Calculated properties

formula & symmetry & case & method & remark & result & experiment \\
\hline
C6H4Cl2N2NiS & Pmma & - & r2SCAN+rVV10 & - & energy above the convex hull 249 meV/atom; crystal binding energy relative to isolated atoms 4.91 eV atom⁻¹; density 2.28 g/cm³ & - \\
Os solute in Cu at 550 K & - & - & r²SCAN & - & grain boundary segregation free energy -0.165 eV; strongest segregation energy -0.255 eV; solute misfit volume 3.760 Å^3 & - \\
lithium silver gold telluride Li4AgAu3Te4 & C2/m, no. 12 & - & GGA-PBEsol & - & mean high-frequency relative permittivity 10.18; zero-frequency electronic refractive index (directional average) 3.191 & - \\
barium molybdenum oxide Ba3MoO6 & C2/m, no. 12 & biaxially strained by -0.75% in the (001) plane & r²SCAN & - & strain energy Es 0.628 meV/atom; mean in-plane stress σ∥ (positive = tensile) -0.802 GPa & - \\
nickel dioxide (NiO2) & R-3m, no. 166 & - & r2SCAN+U+rVV10 and r2SCAN+U and r2SCAN & - & main Raman peak position 605 cm-1; % of total integrated Raman intensity in the dominant peak 54; absolute Raman scattering efficiency of the strongest line 2700 ×10⁻⁹ per cm per sr; spectrally integrated Raman efficiency (all bands) 5000 ×10⁻⁹ per cm per sr; average high-frequency dielectric constant ε∞ 9.44 & - \\
indium monosulfide (InS) & Pnnm, no. 58 & uniaxial strain ∥ [001]: +1.5%, transverse dimensions constant & HSE & doubtful: a control may not isolate what it is meant to, or may not be quite as described & electron band mass 0.60 m0 & unstrained InS (orthorhombic, Pnnm): electron mass 0.4 m_e \\
Pb2SCl2 & P-3m1, no. 164 & - & r2SCAN+rVV10 & - & computed lowest direct bandgap 1.93 eV; computed band-gap energy (incl. SOC) 1.46 eV & - \\
barium silver indium oxide Ba2AgInO4 & P4/mmm, no. 123 & - & r²SCAN & - & energy above the convex hull 14 meV/atom; crystal binding energy relative to isolated atoms 4.64 eV atom⁻¹; density 6.27 g/cm³ & - \\
potassium lithium niobium oxide KLiNb2O6 & R3m, no. 160 & - & r²SCAN & - & lowest Γ-point phonon frequency excluding acoustic modes (imaginary reported as negative) -54.71 cm-1; mean high-frequency relative permittivity 4.643; zero-frequency electronic refractive index (directional average) 2.155; optical birefringence (extraordinary minus ordinary) -0.122 & - \\
B2 HfRu & - & (211) slab & r²SCAN & - & surface energy per unit area 2.72 J/m^2 & - \\
Ga6PSb5 & P3m1, no. 156 & - & sX-LDA & - & computed bandgap 0.00 eV & - \\
Co4CuRhAl2 intermetallic & Cmmm, no. 65 & - & r²SCAN & - & density of states N(E) averaged over approximately EF ± 0.2 eV 0.521 states/eV per atom; spin polarization near the Fermi level -34.31 %; maximum local spin moment 1.585 μB & - \\